## Sr2Ca3Au2 (space group C2/m, #12)
r2SCAN results
B0: 24 GPa

## GeOF2 (space group P21, #4)
r2SCAN+rVV10 results
B0: 17 GPa

## Hf2MnZn (space group P4/mmm, #123)
r2SCAN results
B0: 143 GPa

## OF2 (space group Aea2)
r2SCAN+rVV10 results
B0: 9 GPa

## In2PbF4 (space group I4/mmm, #139)
r2SCAN+rVV10 results
B0: 34 GPa

## Pd6AlSb (space group P4/mmm, #123)
r2SCAN results
B0: 173 GPa

## La6Mg5Bi (space group Cmmm, #65)
r2SCAN results
B0: 38 GPa

## anorthite (CAS2) (space group P-1, #2)
r2SCAN results
B0: 90 GPa
measured: bulk modulus 84.2 GPa (anorthite, single crystal, 298 K, adiabatic)

## BaScZn4 (space group Pmmm, #47)
r2SCAN results
B0: 45 GPa

## Rb3Hg4F12 (space group Im-3)
r2SCAN results
B0: 58 GPa

## Li2CoCl4 (space group P2/m)
r2SCAN+U results
B0: 28 GPa

## Mg3HgAu2 (space group P4/mmm), on the lattice of Mg3IrAu2
PBEsol results
B0: 131 GPa

## RuPd4Zn5 (space group Pmmm)
r2SCAN results
B0: 168 GPa

## YbMgGe (space group Pnma)
r2SCAN results
B0: 56 GPa

## RuPd2NiGe2 (space group P-4m2, #115)
HISS results
B0: 174 GPa

## BiSnTe (space group P-3m1, #164)
r2SCAN+rVV10 results
B0: 28 GPa

## CdNi2O4 (space group I41/amd)
r2SCAN+U results
B0: 153 GPa

## Mn3NiRh12 (space group P4/mmm, #123)
r2SCAN results
B0: 226 GPa

## Mg2AsBr (space group I-42d)
r2SCAN results
B0: 34 GPa

## La3IrAl3Si2 (space group P-62m, #189)
r2SCAN results
B0: 83 GPa

## Na3LiZr2Se6 (space group C2/m, #12)
r2SCAN results
B0: 41 GPa

## CaMgMnF6 (space group P-31c, #163)
r2SCAN+U results
B0: 83 GPa

## CrMn2GaN (space group P4/mmm, #123)
r2SCAN results
B0: 122 GPa

## SrP8N14 (space group Cmcm, #63)
r2SCAN results
B0: 134 GPa